Crystal, Symmetry, Case, Functional, Remark, Result, experiment
amorphous Zn80Ga20 oxide, -, -, DFT (r2SCAN), a learned potential made the glass, ε_s 11.8, -
HfZrTi2S8, -, "Sc substituting for Ti in a sheet, 1 in 6", DFT (r2SCAN), doubtful, work function 6.8 eV, -
HoCo4B4, "P4_2/nmc, no. 137", -, DFT (r2SCAN), -, modulus of elasticity in shear 118 GPa; Young's modulus (Y) 303 GPa; Poisson's ratio 0.29; mass density 8.60 g/cm^3; inverse volume compressibility 239 GPa; universal anisotropy index A^U 0.79, -
4H-Au, P63/mmc, -, DFT (r2SCAN), -, bare intraband plasma frequency ħω_p 8.98 eV; minimum unscreened ħω_p over polarizations 8.86 eV; −Re(ε)/Im(ε) at a wavelength of 633 nm 3.4; solar absorptance of an opaque sample 21 %; visible light transmittance of a 10 nm film 51 %; hyperbolic window width 0.00 eV, Au (Fm-3m): plasma energy 9.06 eV (Drude fit to measured dielectric function)
Ba2Pt5Cu5, "Pmmm, no. 47", "neutral point defect V(Cu) (next to 4 Cu and 4 Pt), 24-atom simulation cell, with respect to the elemental phases", vdW-DF3-opt2, doubtful: it includes the strain energy of another functional's geometry, formation enthalpy 1.5 eV, -
Nd5As4O12Cl3, "P2/c, no. 13", -, r²SCAN shifted to the HSE06 gap, 4f levels left out, absorption threshold for vertical transitions at α = 1 μm⁻¹ 5.11 eV; calculated offset of the absorption onset above the band gap 0.12 eV; absorption threshold for vertical transitions at α = 10 μm⁻¹ 5.32 eV; direct-transition absorption coefficient α(589 nm) 0.00 per μm; theoretical maximum power conversion efficiency of a 0.5 μm thick solar cell from direct absorption 0.0 %, -
In3Ga4Ge2, P-62m, -, DFT (r2SCAN), "metallic, and in good metals electrons carry most of the heat", Pugh ratio (K/G) 5.08; longitudinal elastic wave velocity (v_l) 3.21 km s⁻¹; shear-wave speed c_s 1.27 km s⁻¹; mean sound speed 1.44 km s⁻¹; Debye temperature (Θ_D) 154 K; minimum lattice contribution to the thermal conductivity 0.42 W/m-K, -
tetragonal platinum monosulfide, -, point defect F(S), r²SCAN with HSE06 band edges, -, (1+/0) defect level above the top of the valence band 1.44 eV; (1+/0) defect level below the bottom of the conduction band 0.21 eV, -
LaPdZn2, "Cmcm, no. 63", -, DFT (r2SCAN), -, real dielectric function ε_1(633 nm) -0.69; imaginary part of the dielectric constant at a wavelength of 633 nm 23, -
KUTaS6, "P312, no. 149", -, hybrid DFT (HSE06), -, calculated band gap 1.7 eV, -
TaNb4Ga3, C2/c, "neutral Nb vacancy, 32-atom cell", hybrid DFT (HSE06), -, N(E) within ~0.4 eV of E_F 0.461 states/eV per atom, -
BiMg2O2(PO4), "Pnma, no. 62", "point defect Pb(Bi), under the most favorable growth conditions for the defect", r²SCAN with HSE06 band edges, -, "defect formation energy ΔH_D,q (q = 0, E_F = E_V) 1.06 eV; defect formation energy ΔH_D,q (q = -1, E_F = E_V) 2.79 eV", -